First-principles data

C32Cs4Rb2Te9 (Pmm2) was studied in r²SCAN+rVV10, where its unit cell volume (47 atoms) equals 981.8 Å³.
Within MACE-MPA-0 (machine-learned potential), NaTbO2 (R-3m) is found to have a unit cell volume (hexagonal axes, 12 atoms) of 173.3 Å³.
SnSi2 (Fddd) was studied in DFT-PBEsol, where its unit cell volume (Z = 8) equals 585.5 Å³.
Within DFT (LDA), CrB-type NbB (Cmcm) is found to have a unit cell volume of 88.41 Å³ and a number of atoms in the cell of 8.
AgCsTe2Zn (I-4m2) was studied in r²SCAN+rVV10, where its unit cell volume equals 312.3 Å³ and its number of formula units Z equals 2.
Within DFT-r2SCAN, Ir3Ru (Pm-3m) is found to have a unit cell volume (Z = 1) of 56.04 Å³ and a volume per atom of 14.01 Å³.
Within r²SCAN+rVV10, PtZnSn (R-3m) is found to have a unit cell volume (hexagonal axes, Z = 6) of 350.1 Å³ and a volume per atom of 19.45 Å³.
Within DFT-PBEsol, TaW3 (Immm) is found to have a unit cell volume (8 atoms) of 128.7 Å³ and a volume per atom of 16.08 Å³.
Within r²SCAN+rVV10, Cu2C3N3H5I2 (P-1) is found to have a unit cell volume (30 atoms) of 432.9 Å³.
Ga4Rh4Sr3 (I-43m) was studied in DFT-r2SCAN, where its unit cell volume (Z = 2) equals 464.0 Å³ and its volume per atom equals 21.09 Å³.
Co5Cu3 (R-3m) was studied in EAM (force field), where its unit cell volume (hexagonal axes) equals 272.6 Å³ and its number of formula units Z equals 3.
ZrAs (R3m) was studied in DFT-HSE06, where its unit cell volume (hexagonal axes, 12 atoms) equals 242.2 Å³.
Within PET-OMat-S (machine-learned potential), Fe2GaIn3Se8 (C2) is found to have a unit cell volume of 772.1 Å³ and a number of formula units Z of 2.
Within SOGGA11, TiNb6In (Pm-3) is found to have a unit cell volume (8 atoms) of 148.0 Å³ and a volume per atom of 18.50 Å³.
Nb12Sb7Te21 (R3m) was studied in r²SCAN+rVV10, where its unit cell volume (hexagonal axes, 120 atoms) equals 2878 Å³.
MgTaPt2 (P4/mmm) was studied in HSEsol, where its unit cell volume (Z = 1) equals 61.71 Å³ and its volume per atom equals 15.43 Å³.
Within DFT-r2SCAN, Dy3Ga9Li2 (Immm) is found to have a unit cell volume (Z = 2) of 509.3 Å³ and a volume per atom of 18.19 Å³.
Within DFT-PBEsol, Li2Be2PSb (P4mm) is found to have a unit cell volume of 90.88 Å³ and a number of atoms in the cell of 6.
Within DFT-PBEsol, Sr3Lu2O5Te (P4/mmm) is found to have a unit cell volume (11 atoms) of 203.6 Å³.
Within r²SCAN+U, Ba16Cu7HfO48Te7Th (P4/mmm) is found to have a unit cell volume (80 atoms) of 1122 Å³ and a volume per atom of 14.03 Å³.
Within DFT-r2SCAN, Ba8In6O17 (C2/m) is found to have a unit cell volume of 1099 Å³ and a number of atoms in the cell of 62.
N3ScW (P21/m) was studied in DFT-HSE06, where its unit cell volume (10 atoms) equals 138.8 Å³.
Within DFT-PBEsol, B2 MnPd (Pm-3m) (remark: not the ground state) is found to have a unit cell volume (2 atoms) of 28.91 Å³.
HfSe2SnTe2 (Pm) was studied in r²SCAN+D3(BJ), where its unit cell volume equals 177.0 Å³ and its number of formula units Z equals 1.
AgS2 (Pa-3) was studied in DFT-r2SCAN, where its unit cell volume (Z = 4) equals 238.1 Å³.
AsBGaSb (R3m) was studied in r²SCAN+rVV10, where its unit cell volume (hexagonal axes, Z = 3) equals 236.0 Å³.
Ba2PdAu (Pmmn) was studied in DFT-r2SCAN, where its unit cell volume (Z = 2) equals 258.1 Å³.
HgO2 (C2/m) was studied in DFT-HSE06, where its unit cell volume (6 atoms) equals 99.06 Å³ and its volume per atom equals 16.51 Å³.
Within SevenNet-l3i5 (machine-learned potential), GeSi5 (P3m1) is found to have a unit cell volume of 125.6 Å³ and a number of formula units Z of 1.
Within CHGNet 0.3.0 (machine-learned potential), AgAlTe2 (I-42d) is found to have a unit cell volume (16 atoms) of 499.2 Å³ and a volume per atom of 31.20 Å³.
monoclinic Ba2BiO6Ta was studied in DFT-PBE, where its unit cell volume (Z = 2) equals 322.4 Å³ and its volume per atom equals 16.12 Å³.
baddeleyite O2Ti was studied in PET-OMat-S (machine-learned potential), where its unit cell volume (Z = 4) equals 119.6 Å³.